Computed values

Formula & Symmetry & System & Functional & Median mean free path of heat-carrying phonons [nm] & Median group velocity of heat-carrying phonons [km s⁻¹] & Median phonon lifetime (heat-carrying modes) [ps] \\
\hline
CaCoF6 & R-3 & T/K = 300 & r2SCAN+U & 10 & 3.1 & 3.5 \\
RhVO4 & Cmcm & at 300 K & DFT-r2SCAN & 130 & 3.4 & 36 \\
Li6CuB4O10 & P-1 & at 600 K & DFT-r2SCAN & 5.6 & 3.2 & 1.4 \\
Y3VO5(OH)3 & P21/m & at 300 K & r2SCAN+U & 29 & 3.3 & 7.9 \\
calcium pyroniobate & P-1 & T/K = 300 & DFT-r2SCAN & 17 & 2.7 & 5.3 \\
KNaO5PrTa & P4/nmm & T/K = 300 & DFT-r2SCAN & 28 & 2.3 & 11 \\
NdCrOSe2 & C2/m & at 600 K & DFT-r2SCAN & 14 & 2.3 & 5.8 \\
Cs3TaS4 & Pnma & at 300 K & r2SCAN+rVV10 & 2.8 & 1.0 & 2.9 \\